DFT results

Task: estimate the HSE result for Ge3Si4C3 (space group Cm).
Answer: unit cell volume 283.8 Å³ and number of formula units Z 2

Q: What does GGA-PBE give for SrAlBO4 (space group P63)?
A: The unit cell volume (Z = 2) is 169.5 Å³.

Task: estimate the GGA-PBEsol result for hexagonal SrHSCl (space group P6_3mc).
Answer: unit cell volume 210.2 Å³, number of atoms in the cell 8 and volume per atom 26.28 Å³

Q: What does r²SCAN give for tetragonal V4Mo3Cr (space group P4/mmm)?
A: The conventional cell volume (8 atoms) is 111.5 Å³.

Q: What does GGA-PBEsol give for Mn2PdNiSb2 (space group P-62m)?
A: The conventional cell volume (Z = 3) is 299.0 Å³.

Task: estimate the r²SCAN result for tetragonal La2Mn2O3Se2 (space group I4/mmm).
Answer: unit cell volume (18 atoms) 323.5 Å³

Q: What does r²SCAN give for monoclinic PtAuBi3 (space group P2_1/m)?
A: The cell volume V (10 atoms) is 261.3 Å³ and the volume per atom is 26.13 Å³.

Q: What does HSEsol give for orthorhombic Sr2SnS4 (space group Ama2)?
A: The cell volume (Z = 4) is 735.8 Å³.